Simulation summary

crystal  space group  method  result
NiAs-type aluminum arsenide  -  PBEsol  conventional cell volume 72.00 Å³; number of atoms in the cell 4
Gd2AuAl6Si4  R-3m  PBE+U  unit-cell volume (hexagonal axes) 782.3 Å³; number of atoms in the cell 39
stannite-type CZTSe  -  HSE06  unit cell volume (16 atoms) 375.0 Å³
RbSn₂Br₅  I4/mcm, #140  HSE06  unit cell volume (Z = 4) 1115 Å³; volume per atom 34.84 Å³